Formula, Symmetry, Method, Cell volume per atom [Å³/atom]
LiNiPdO4, "Imma, orthorhombic", r2SCAN+U, 10.3
Pd5Cu4In, "P4/mmm, tetragonal", r²SCAN, 14.0